Computed values

| formula | symmetry | method | result | measured |
|---|---|---|---|---|
| Rb4AgNp3O12 | Im-3m, #229 | r2SCAN meta-GGA | hull distance 0.0 meV/atom; E_coh per atom 5.20 eV/atom; crystal density 6.91 g/cm3; SOC-corrected formation energy -2.585 eV/atom | - |
| CuBO2 | I-42d | r2SCAN meta-GGA | hull distance 232 meV/atom; E_coh per atom 5.54 eV/atom; crystal density 5.51 g/cm3 | - |
| SrCaAl4O8 | Imm2 | r2SCAN meta-GGA | hull distance 7 meV/atom; E_coh per atom 6.24 eV/atom; crystal density 3.40 g/cm3 | - |
| NaNpGeO5 | C2/c, #15 | r2SCAN meta-GGA | hull distance 45 meV/atom; E_coh per atom 5.46 eV/atom; crystal density 5.89 g/cm3; SOC-corrected formation energy -2.537 eV/atom | - |
| CsCdIn2Cl5 | I4/mcm, #140 | r²SCAN+rVV10 | hull distance 53 meV/atom; E_coh per atom 2.99 eV/atom; crystal density 4.08 g/cm3 | - |
| K2PaU2S6 | C2/m | r²SCAN+rVV10 | hull distance 53 meV/atom; E_coh per atom 5.36 eV/atom; crystal density 5.10 g/cm3; SOC-corrected formation energy -1.787 eV/atom | - |
| Sr2CuZn2P3 | P6_3/mmc, #194 | r2SCAN meta-GGA | hull distance 0.0 meV/atom; E_coh per atom 3.46 eV/atom; crystal density 4.67 g/cm3 | - |
| MnFeTi2O6 | P1, #1 | r²SCAN+U | hull distance 0.0 meV/atom; crystal density 4.66 g/cm3 | - |
| TlAlVF6 | Imma, #74 | r²SCAN+U | hull distance 0.0 meV/atom; crystal density 5.13 g/cm3; SOC-corrected formation energy -3.169 eV/atom | - |
| γ-CaCl2·4H2O | - | r²SCAN+rVV10 | hull distance 19 meV/atom; E_coh per atom 3.75 eV/atom; crystal density 1.67 g/cm3 | CaCl2(H2O)4 (P-1): density = 1.83 g/cm³ (298 K) |
| SrGa2S4 | Fddd, #70 | r2SCAN meta-GGA | hull distance 0.0 meV/atom; E_coh per atom 4.13 eV/atom; crystal density 3.55 g/cm3 | - |
| Lu4Zr3O12 | P1, #1 | r2SCAN meta-GGA | hull distance 0.0 meV/atom; E_coh per atom 7.42 eV/atom; crystal density 8.06 g/cm3 | - |
| Li3Mg2UO6 | C2/m, #12 | r²SCAN+U | hull distance 49 meV/atom; crystal density 5.41 g/cm3 | - |
| K2Mn2O3 | P2_1/c, #14 | r²SCAN+U | hull distance 0.0 meV/atom; crystal density 3.51 g/cm3 | - |
| Ca3V5O12 | C2/c, #15 | r²SCAN+U | hull distance 0.0 meV/atom; crystal density 3.93 g/cm3 | - |
| In2AsP | I-42d | r²SCAN+rVV10 | hull distance 2 meV/atom; E_coh per atom 3.33 eV/atom; crystal density 5.21 g/cm3 | - |